First-principles data

| Compound | Symmetry | Theory | Remark | Result |
|---|---|---|---|---|
| MgPbHg2Te4 | I-42m | HSE06 | - | volume of the conventional unit cell (16 atoms) 607.1 Å³ |
| AuHg2BSe2S2 | #31 | PBEsol | - | volume of the conventional unit cell 347.9 Å³; number of formula units Z 2 |
| Bi3S5 | #2 | r2SCAN+rVV10 | - | volume of the conventional unit cell 2013 Å³; number of atoms in the cell 80 |
| WMoSTe3 | #156 | r2SCAN+rVV10 | - | volume of the conventional unit cell 284.4 Å³; number of formula units Z 2 |
| CaCoIn | #62 | r2SCAN+rVV10 | doubtful: a missing or small moment may come from starting with too little spin, or none | volume of the conventional unit cell 244.2 Å³; number of formula units Z 4 |
| MgTiRhTl | #216 | PBEsol | - | volume of the conventional unit cell (16 atoms) 267.9 Å³ |
| WNb2Ge2Si4 | #12 | PBEsol | - | volume of the conventional unit cell 262.7 Å³; number of formula units Z 2 |
| Nb2MnPd9 | #123 | HSE06 | - | volume of the conventional unit cell 181.9 Å³; number of formula units Z 1 |
| Ca3Hg2 | #127 | PBE | - | volume of the conventional unit cell (10 atoms) 309.0 Å³; volume per atom 30.90 Å³ |
| MnPtNi2 | P4/mmm | PBEsol | - | volume of the conventional unit cell 48.47 Å³; number of atoms in the cell 4; volume per atom 12.12 Å³ |
| MgNiAl9 | P63/mmc | r2SCAN | - | volume of the conventional unit cell 376.4 Å³; number of atoms in the cell 22 |
| Ba3MoO6 | #148 | PBEsol+U | - | volume of the conventional unit cell (hexagonal axes) 1081 Å³; number of formula units Z 6; volume per atom 18.01 Å³ |
| Ag2V2F15 | P2/m | r2SCAN+U | - | volume of the conventional unit cell (Z = 1) 367.3 Å³ |
| CdIn3 | #194 | PET-OMat-S (machine-learned potential) | - | volume of the conventional unit cell (Z = 2) 213.0 Å³ |
| LiSrBS3 | #62 | r2SCAN | - | volume of the conventional unit cell 487.0 Å³; number of formula units Z 4 |
| Ag4CdHgSi2Se2Te6 | #8 | r2SCAN | - | volume of the conventional unit cell 959.7 Å³; number of formula units Z 2; volume per atom 29.99 Å³ |
| Pb2Zn2S3Te | #160 | r2SCAN | - | volume of the conventional unit cell (hexagonal axes) 669.3 Å³; number of atoms in the cell 24 |
| CaFe2O4-type BaGd2O4 | - | r2SCAN | - | volume of the conventional unit cell 452.2 Å³; number of formula units Z 4 |
| Ca3Pt8Bi | #160 | r2SCAN | - | volume of the conventional unit cell (hexagonal axes, 36 atoms) 677.5 Å³ |
| SnPbSeTe | #160 | rVV10 | - | volume of the conventional unit cell (hexagonal axes) 385.0 Å³; number of formula units Z 3 |
| MgGeSn2O6 | R3 | PBE | - | volume of the conventional unit cell (hexagonal axes, Z = 3) 380.9 Å³ |
| LiMg15Ge16Sb31S | P1 | HSEsol | - | volume of the conventional unit cell 1928 Å³; number of formula units Z 1 |
| Y2In3BP6 | #8 | PET-OMat-S (machine-learned potential) | - | volume of the conventional unit cell (Z = 2) 577.1 Å³ |
| ZrTaCN | #129 | r2SCAN | - | volume of the conventional unit cell (Z = 2) 92.88 Å³ |